Simulation summary

compound  space group  functional  mean distance from Bi to its 6 nearest neighbours [Å]  mean distance from Sb to its 6 nearest neighbours [Å]
monoclinic BiSbGeO5  Cm, no. 8  r²SCAN  2.389  2.338